## TmTa2Fe9 intermetallic [R-3m]
r2SCAN results
second-largest principal plasma energy ħω_p as a fraction of the largest: 1
α_sol (flat surface): 40 %
daylight transmittance at a film thickness of 10 nm: 16.7 %
plasmonic quality factor −ε1/ε2 at 555 nm: 0.07
reflectance R at λ = 555 nm: 59 %
polarization contrast in reflectance at 555 nm: 1 points